rhombohedral CoSnB2O6 (R-3), temperature: 600 K
functional: r2SCAN+U
median MFP of heat-carrying phonons: 24 nm
median speed of heat-carrying phonons: 3.7 km s⁻¹
median lifetime of the phonons responsible for heat conduction: 5.6 ps

monoclinic Hf3N4 (C2/m), mobile electrons
functional: r2SCAN+SOC
largest ratio of power factor to scattering time at room temperature: 7.7 ×10¹⁰ W/(m K² s)
largest ratio of power factor to scattering time at 600 K: 18 ×10¹⁰ W/(m K² s)
largest ratio of power factor to scattering time at 900 K: 29 ×10¹⁰ W/(m K² s)

orthorhombic ZnAg2F4 (Pbam)
functional: G0W0 with spin-orbit coupling
theoretical band gap E_g: 3.21 eV

tetragonal SrTiN2(001) contacted by α-Ti3AlC2(0001)
functional: r2SCAN+rVV10 with HSE06 band edges
remark: this method failed a lab check: a barrier's change between two metals on one substrate
Schottky barrier height for electrons: -0.12 eV
Schottky barrier height for holes: 2.04 eV

monoclinic P2H4I3 (C2/c)
functional: r2SCAN+rVV10
P 3p electron count per atom (filled states): 3.3
normalized first moment of the occupied P 3p projected density of states about E_F: -4.70 eV
H 1s electron count per atom (filled states): 0.9
normalized first moment of the occupied H 1s projected density of states about E_F: -6.41 eV
I 5p electron count per atom (filled states): 5.1
normalized first moment of the occupied I 5p projected density of states about E_F: -2.47 eV

Sr-ended SrZrO3(101) (orthorhombic perovskite structure) covered by Rh(111)
functional: r2SCAN+rVV10
remark: this method failed a lab check: a work of adhesion's change between two substrates
interface separation energy: 1.14 J m-2
work of adhesion (lesser of the work of separation and twice the metal surface energy): 1.14 J m-2
wetting angle θ: 125 °

SrY2O4 (Cmcm), F on O's site, site 4c at 0 0.45 0.25, in the growth that favours it most
functional: r2SCAN with HSE06 band edges
remark: further charges may be stable
formation energy at the VBM for charge state +1: -3.85 eV
formation energy at the VBM for charge state 0: 0.81 eV

Mg3HgTe4 (P-43m), +3% uniaxial strain along [001]
functional: AM05
lowest ω_opt(Γ) (< 0 if imaginary): 32.64 cm-1